| Compound | Space group | Method | Result |
|---|---|---|---|
| ScSeCl | Pmmn, #59 | HSE06+D3 | unit cell volume 152.2 Å³; number of formula units Z 2 |
| ZnBe2Te3 | Cc, #9 | r²SCANh | volume of the conventional unit cell (24 atoms) 585.1 Å³ |
| MgPd5Se | P4/mmm, #123 | GGA-PBEsol | unit cell volume 109.1 Å³; number of formula units Z 1 |
| CaHf2P3 | P6_3/mmc, #194 | r²SCAN | volume of the conventional unit cell 240.4 Å³; number of atoms in the cell 12 |
| SrHfSe3 | P4mm, #99 | r²SCAN | unit cell volume (Z = 1) 142.7 Å³ |
| Pd3Cu | P-3m1, #164 | r²SCAN | cell volume V 170.2 Å³; number of formula units Z 3 |
| L12-ordered Ni3Co | - | LAK | volume of the conventional unit cell (4 atoms) 44.83 Å³ |
| In3Te2 | P4/nmm, #129 | r²SCAN+rVV10 | unit cell volume 292.0 Å³; number of atoms in the cell 10; volume per atom 29.20 Å³ |
| Cu2Ge | P4/nmm | MACE-MPA-0 (machine-learned potential) | conventional cell volume 84.83 Å³; number of atoms in the cell 6; volume per atom 14.14 Å³ |
| Cu3NbO4 | P2/c | r²SCAN | conventional cell volume 204.0 Å³; number of formula units Z 2 |
| Sc3BN4 | P21/m | GGA-PBEsol | unit cell volume (Z = 2) 179.4 Å³; volume per atom 11.21 Å³ |
| ordered K0.5Li1.5Bi | P6_3/mmc, #194 | r²SCAN | cell volume 329.8 Å³; number of atoms in the cell 12 |